Simulation summary

At the r2SCAN+SOC level, free holes in orthorhombic NH4Al(CO3)(OH)2 in #62 (remark: The holes are so heavy that they may hop rather than move in bands, which the calculation assumes) shows a thermopower at 600 K for a doping level of 1e+18 cm⁻³ of 777 uV/K, a thermopower at 600 K for a doping level of 1e+19 cm⁻³ of 579 uV/K, a thermopower at 600 K for a doping level of 1e+20 cm⁻³ of 381 uV/K and a thermopower at 600 K for a doping level of 1e+21 cm⁻³ of 186 uV/K.
According to HSE06+SOC, free holes in monoclinic Ba3Cd2Sb4 in #12 has a thermopower at 600 K for a doping level of 1e+18 cm⁻³ of -14 uV/K, a thermopower at 600 K for a doping level of 1e+19 cm⁻³ of -11 uV/K, a thermopower at 600 K for a doping level of 1e+20 cm⁻³ of 28 uV/K and a thermopower at 600 K for a doping level of 1e+21 cm⁻³ of 29 uV/K.
At the r2SCAN+SOC level, n-type carriers in tetragonal LaHO in #129 shows a thermopower at 600 K for a doping level of 1e+18 cm⁻³ of -540 uV/K, a thermopower at 600 K for a doping level of 1e+19 cm⁻³ of -344 uV/K, a thermopower at 600 K for a doping level of 1e+20 cm⁻³ of -165 uV/K and a thermopower at 600 K for a doping level of 1e+21 cm⁻³ of -81 uV/K.
According to r2SCAN+SOC, n-type carriers in hexagonal ordered WSe1.5S0.5 in #187 (remark: The undoped crystal's own electrons and holes change the coefficient by 10 μV/K or more up to 10¹⁸ per cm³ at 600 K and up to 10¹⁹ at 900 K, and the second set's often at heavier doping and lower temperature too. Those values hang on the gap, and on giving electrons and holes the same relaxation time. r2SCAN usually makes a gap too narrow. HSE06 gives these bands a gap of 0.77 eV) has a thermopower at 600 K for a doping level of 1e+18 cm⁻³ of -420 uV/K, a thermopower at 600 K for a doping level of 1e+19 cm⁻³ of -305 uV/K and a thermopower at 600 K for a doping level of 1e+20 cm⁻³ of -115 uV/K.
According to r2SCAN+SOC, n-type carriers in cubic CsCaBr3 has a thermopower at 600 K for a doping level of 1e+18 cm⁻³ of -676 uV/K, a thermopower at 600 K for a doping level of 1e+19 cm⁻³ of -478 uV/K, a thermopower at 600 K for a doping level of 1e+20 cm⁻³ of -284 uV/K and a thermopower at 600 K for a doping level of 1e+21 cm⁻³ of -116 uV/K.
At the r2SCAN+SOC level, n-type carriers in orthorhombic Pt2Ge3 in #62 (remark: The undoped crystal's own electrons and holes change the coefficient by 10 μV/K or more up to 10²¹ per cm³ at 300 K, up to 10²¹ at 600 K and up to 10²¹ at 900 K, and the second set's often at heavier doping and lower temperature too. Those values hang on the overlap, and on giving electrons and holes the same relaxation time) shows a thermopower at 600 K for a doping level of 1e+18 cm⁻³ of -5 uV/K, a thermopower at 600 K for a doping level of 1e+19 cm⁻³ of -5 uV/K, a thermopower at 600 K for a doping level of 1e+20 cm⁻³ of -5 uV/K and a thermopower at 600 K for a doping level of 1e+21 cm⁻³ of -4 uV/K.
At the r2SCAN+SOC level, free holes in tetragonal ThGeSe in #139 (remark: The undoped crystal's own electrons and holes change the coefficient by 10 μV/K or more up to 10²¹ per cm³ at 300 K, up to 10²¹ at 600 K and up to 10²¹ at 900 K, and the second set's often at heavier doping and lower temperature too. Those values hang on the overlap, and on giving electrons and holes the same relaxation time. r2SCAN can close a real gap) shows a thermopower at 600 K for a doping level of 1e+18 cm⁻³ of 56 uV/K, a thermopower at 600 K for a doping level of 1e+19 cm⁻³ of 56 uV/K and a thermopower at 600 K for a doping level of 1e+20 cm⁻³ of 56 uV/K.
According to HSE06+SOC, free holes in monoclinic Sr2GeTe2S2 in #11 has a thermopower at 600 K for a doping level of 1e+18 cm⁻³ of 498 uV/K, a thermopower at 600 K for a doping level of 1e+19 cm⁻³ of 303 uV/K and a thermopower at 600 K for a doping level of 1e+20 cm⁻³ of 134 uV/K.
According to r2SCAN+SOC, n-type carriers in tetragonal MgCdSi2P4 in #82 has a thermopower at 600 K for a doping level of 1e+18 cm⁻³ of -480 uV/K, a thermopower at 600 K for a doping level of 1e+19 cm⁻³ of -286 uV/K, a thermopower at 600 K for a doping level of 1e+20 cm⁻³ of -138 uV/K and a thermopower at 600 K for a doping level of 1e+21 cm⁻³ of -64 uV/K.
According to r2SCAN+SOC, n-type carriers in orthorhombic Ag5VS4F2 in #38 (remark: The undoped crystal's own electrons and holes change the coefficient by 10 μV/K or more up to 10¹⁹ per cm³ at 600 K and up to 10²⁰ at 900 K, and the second set's often at heavier doping and lower temperature too. Those values, of which some even have their sign reversed, hang on the gap, and on giving electrons and holes the same relaxation time. r2SCAN usually makes a gap too narrow. HSE06 gives these bands a gap of 1.10 eV) has a thermopower at 600 K for a doping level of 1e+18 cm⁻³ of -52 uV/K, a thermopower at 600 K for a doping level of 1e+19 cm⁻³ of -329 uV/K, a thermopower at 600 K for a doping level of 1e+20 cm⁻³ of -206 uV/K and a thermopower at 600 K for a doping level of 1e+21 cm⁻³ of -86 uV/K.
At the r2SCAN+SOC level, free holes in rhombohedral Rb3(B12H12)Br in #166 shows a thermopower at 600 K for a doping level of 1e+18 cm⁻³ of 766 uV/K, a thermopower at 600 K for a doping level of 1e+19 cm⁻³ of 568 uV/K, a thermopower at 600 K for a doping level of 1e+20 cm⁻³ of 369 uV/K and a thermopower at 600 K for a doping level of 1e+21 cm⁻³ of 170 uV/K.
According to r2SCAN+SOC, n-type carriers in monoclinic FeSbSe in #14 (remark: The undoped crystal's own electrons and holes change the coefficient by 10 μV/K or more up to 10¹⁹ per cm³ at 600 K and up to 10²⁰ at 900 K, and the second set's often at heavier doping and lower temperature too. Those values hang on the gap, and on giving electrons and holes the same relaxation time. r2SCAN usually makes a gap too narrow) has a thermopower at 600 K for a doping level of 1e+18 cm⁻³ of -332 uV/K, a thermopower at 600 K for a doping level of 1e+19 cm⁻³ of -593 uV/K, a thermopower at 600 K for a doping level of 1e+20 cm⁻³ of -413 uV/K and a thermopower at 600 K for a doping level of 1e+21 cm⁻³ of -219 uV/K.